First-principles data

With r²SCAN+rVV10, we obtain for the (010) Sc₅SbTe₅ surface (#12) (terminated by Sc₅SbTe₅ over Sc₅SbTe₅) a vacuum work function of 3.8 eV.
Calculations on the (100) surface of WPd3 (I4/mmm) (7.7 Å film) with WC yield a vacuum work function of 4.9 eV.
Calculations on the (421) LiCo₃Ni₄Si₁₄ surface (#12) (non-spin-polarized) with r²SCAN yield a vacuum work function of 4.5 eV.
Calculations on the (100) NpAs₂ surface (#129) (3.9 Å thick) with PBEsol+SOC yield a vacuum work function of 4.5 eV.